Calculated properties

Task: estimate the r²SCAN result for U2W2C3 [C2/m].
Answer: average Bader volume of U 18.5 Å3, average Bader volume of W 15.2 Å3 and average Bader volume of C 11.0 Å3

Task: estimate the r²SCAN result for LaAc3N4 [#65].
Answer: average Bader volume of La 20.8 Å3, average Bader volume of Ac 23.3 Å3 and average Bader volume of N 18.4 Å3

Task: estimate the r2SCAN+U result for Fe2TiO4 [#4].
Answer: average Bader volume of Fe 9.9 Å3, average Bader volume of Ti 6.9 Å3 and average Bader volume of O 12.0 Å3

Q: What does r2SCAN+rVV10 give for C [#166]?
A: The average Bader volume of C is 9.0 Å3.

Task: estimate the r²SCAN result for Cu9S8 [Fm-3m].
Answer: average Bader volume of Cu 12.0 Å3 and average Bader volume of S 21.7 Å3

Q: What does r²SCAN give for Zr4CBi2N [#164]?
A: The average Bader volume of Zr is 14.5 Å3, the average Bader volume of C is 15.9 Å3, the average Bader volume of Bi is 30.5 Å3 and the average Bader volume of N is 13.3 Å3.

Task: estimate the r²SCAN result for YMg2Au4In [#166].
Answer: average Bader volume of Y 15.1 Å3, average Bader volume of Mg 6.2 Å3, average Bader volume of Au 28.6 Å3 and average Bader volume of In 18.4 Å3

Q: What does r²SCAN give for HfSnF6 [#225]?
A: The average Bader volume of Hf is 9.8 Å3, the average Bader volume of Sn is 20.7 Å3 and the average Bader volume of F is 17.7 Å3.